Computed values

| Formula | Space group | Method | H2 adsorption energy ΔE_ads in the molecular state from r2SCAN [eV] |
|---|---|---|---|
| orthorhombic IrTiO4(010) surface | Cmmm | r2SCAN meta-GGA | -0.17 |